Simulation summary

amorphous silicon boron oxynitride (B/(Si+B) = 0.13, N/(N+O) = 0.57) by r2SCAN with HSE06's shift (remark: a learned potential made the glass) => calculated optical band gap (Tauc) 5.05 eV, refractive index at 633 nm 1.792
Gd(NH₃)Br₃ [P-1] by r2SCAN+rVV10 => paramagnetic Curie–Weiss temperature -4.0 K
monoclinic palladium diselenide, p-type carriers by HSE06+SOC => peak τ-scaled power factor σS²/τ at room temperature 42 ×10¹⁰ W/(m K² s), peak τ-scaled power factor σS²/τ at 600 K 98 ×10¹⁰ W/(m K² s), peak τ-scaled power factor σS²/τ at 900 K 140 ×10¹⁰ W/(m K² s)
Sc5GaAl2 [I4/mcm] by DFT-r2SCAN => enthalpy of formation -0.41 eV per atom
Pb2Fe2OS2F2 [I4/mmm], at 4 GPa by DFT-PBEsol => frequency of the lowest Γ-point optical mode (negative values denote imaginary frequencies) 53.82 cm⁻¹
Zn₃AsICl₂ [Pm] by r2SCAN+rVV10 => electron band mass 0.25 m₀
Ti₃CSe [Cmcm] by DFT-r2SCAN => average volume per atom 13.8 Å^3/atom
HfSnO4 [I-4m2] by DFT-r2SCAN (remark: signs depend on the cell's orientation) => piezoelectric coefficient d15 1.9 pC/N, piezoelectric coefficient d31 -1.1 pC/N
Ag₂MgSiTe₄ [I-42m], at T = 300 K by r2SCAN+rVV10 => phononic part of the thermal conductivity 0.97 W/m·K, monoisotopic lattice thermal conductivity 0.99 W/m·K, lattice thermal conductivity κL for 100 nm grains 0.75 W/m·K, thermal diffusivity α (lattice only) 0.76 mm²/s, ρc_v 1.28 MJ/(m³ K), heat-capacity-weighted anharmonic phonon linewidth as a percentage of frequency 4.3
Bi [Pnma] by r2SCAN+rVV10 => Bi 6s partial density of states at the Fermi level per eV per Bi atom 0.026, Bi 6p partial density of states at the Fermi level per eV per Bi atom 0.24
Cu2HgIn2S5 [Cm], at 300 K by DFT-r2SCAN => median mean free path of heat-carrying phonons 14 nm, median phonon group velocity (heat-carrying modes) 1.7 km s⁻¹, median relaxation time of heat-carrying phonons 9.4 ps
Sc₂FeRh₅B₂(210) surface [P4/mbm], Sc-terminated, with 2 Rh (out of FeRh₃) and Sc beneath by DFT-r2SCAN => workfunction 4.23 eV
Cr₇TiO₁₂ [P1] by r2SCAN+U => ∂Eg/∂p -0.9 meV/GPa, calculated derivative of the band gap with respect to ln V 0.21 eV, volume dependence of the magnetic moment, ∂ln m/∂ln V 0.31, B 228 GPa
Ba₂IrZnO₆ [Fm-3m], substitutional sulfur on the oxygen site, doped with 16.7% sulfur by DFT-PBEsol (remark: not the ground state) => density of states within about 0.4 eV of the Fermi energy 0.360 states/eV per atom, spin polarisation in the vicinity of the Fermi level 25.09 %, total spin moment ms of the cell 2.906 μB, largest local spin magnetic moment μ_spin 1.049 μB
cubic Cu(110)/monoclinic LaTaO₄(001) junction by r2SCAN+rVV10 (remark: this method failed a lab check: work of separation) => work of separation 1.00 J m⁻²
PrIr₄B₄ [P4₂/n] by DFT-r2SCAN => DOS(EF) 0.26 per eV per atom
ThRh₄B₄ [P4₂/nmc] by DFT-r2SCAN => unscreened free-electron (Drude) plasma energy 3.80 eV, smallest principal value of unscreened ħω_p 2.76 eV, lowest plasmon frequency 16.72 eV, αs (opaque sample) 44 %, luminous transmittance of a 10 nm thick film 26 %, width of the hyperbolic region 0.00 eV
NaSi₂N₃ [Cmc2₁] by DFT-r2SCAN => barrier height for polarisation switching, upper bound 351 meV/atom, upper limit of the intrinsic coercive field 177 MV/cm, total-energy difference E(nonpolar reference) − E(polar) 351 meV/atom
Ba₂ScTeO₆ [Fm-3m] by DFT-r2SCAN => frequency of the uppermost O NQR line 1.54 MHz
Ca₂Pt₄Ga₃ [Cmce] by DFT-r2SCAN => unscreened free-electron (Drude) plasma energy 3.67 eV, smallest principal value of unscreened ħω_p 3.61 eV, lowest plasmon frequency 13.27 eV, Q_LSP (−ε′/ε″) at 633 nm 0.46, αs (opaque sample) 37 %, luminous transmittance of a 10 nm thick film 31 %
rock-salt CsH [Fm-3m], (110) surface, ending in CsH over CsH, from the bulk band edges by r2SCAN+rVV10 => CBM depth below vacuum 0.88 eV
Li4Sr4BiSb3 [I4mm] by DFT-PBEsol => enthalpy of formation -0.94 eV per atom
C₁₂H₁₅Cl₂CoN₄O [P-1] by r2SCAN+rVV10 => hole effective mass along the a axis 17 m₀
AlPSe₄ [I222], at T = 600 K by r2SCAN+rVV10 => median mean free path of heat-carrying phonons 7.9 nm, median phonon group velocity (heat-carrying modes) 3.2 km s⁻¹, median relaxation time of heat-carrying phonons 2.3 ps
Ga3TiO6 [P-1] by r2SCAN+U+rVV10 => ρ 5.43 g/cm3, decomposition energy ΔEd (compound minus competing phases) 24 meV/atom
CeEuP2 [R-3m] by r2SCAN+rVV10 => Ce magnetic moment 0.32 μB, Eu magnetic moment 6.60 μB, P magnetic moment -0.07 μB
La2TeF4 [R-3m] by DFT-r2SCAN => Fröhlich electron-phonon coupling parameter for holes 3.22, hole polaron stabilization energy 131 meV, mean energy of the longitudinal polar phonons 38 meV
Sc₄IrCu₂In(11-20) surface [R-3m], 7.0 Å thick film by DFT-PBEsol => surface energy 1.40 J m⁻²
Ca₃Rh₂As₄ [C2/m] by DFT-r2SCAN => real permittivity ε′ at 633 nm -0.66, imaginary part of the dielectric function at 633 nm 14
TaRhSi [P21/m] by DFT-r2SCAN => imaginary dielectric function ε2 (interband only) at 3 eV 19, imaginary dielectric function ε2 (interband only) at 5 eV 10
CaSc₅Au₆ [Immm] by DFT-r2SCAN => Ca 3d partial density of states at the Fermi level per eV per Ca atom 0.40, Sc 3d partial density of states at the Fermi level per eV per Sc atom 0.78, Au 5d partial density of states at the Fermi level per eV per Au atom 0.081
La₆CoRuIn₂ [Fm-3m] by DFT-r2SCAN => Ru 4d PDOS per atom integrated over occupied states 7.3, mean energy of the filled ruthenium 4d states measured from the Fermi level -2.86 eV, In 5s PDOS per atom integrated over occupied states 1.3, mean energy of the filled indium 5s states measured from the Fermi level -4.82 eV, In 5p PDOS per atom integrated over occupied states 2.4, mean energy of the filled indium 5p states measured from the Fermi level -0.81 eV